Simulation summary

orthorhombic BiCu (Pmma), (001) in-plane biaxial strain of +2%
functional: r²SCAN+D3(BJ)
mean atomic volume: 21.9 Å³ per atom

orthorhombic AlCuPtNi (Pmmm)
functional: PBEsol
mean atomic volume: 12.5 Å³ per atom

monoclinic Ga4InAgTe2S2Se4 (P2)
functional: optB88-vdW
mean atomic volume: 26.7 Å³ per atom

orthorhombic PaAuFrTe3 (Cmcm)
functional: r²SCAN+rVV10
mean atomic volume: 36.4 Å³ per atom

orthorhombic Na2RbH3 (Immm), uniaxial strain ε = +0.75% along [001]
functional: HSE06
mean atomic volume: 18.6 Å³ per atom

orthorhombic AgPtPdY (Pmmm)
functional: r²SCAN
mean atomic volume: 17.9 Å³ per atom

cubic SnZrSrBaO6 (F-43m)
functional: r²SCAN+rVV10
mean atomic volume: 14.0 Å³ per atom

K3TlNp2S6 (C2/m)
functional: r²SCAN+rVV10
mean atomic volume: 27.4 Å³ per atom